Calculated properties

| crystal | symmetry | functional | remark | result |
|---|---|---|---|---|
| orthorhombic Ba₄In₆O₁₃ | Iba2 | r2SCAN | - | net moment per formula unit 0.00 μB |
| orthorhombic NaFeOSe | Pna2₁ | r2SCAN | - | total magnetic moment per formula unit 0.00 μB |
| trigonal WV₃Se₂Te₆ | P3m1 | LAK | another spin order may be lower | total magnetic moment per formula unit 3.09 Bohr magnetons |
| monoclinic Fe₂CoRuSb₈ | P2/m | r2SCAN | - | magnetic moment per formula unit 0.49 μB |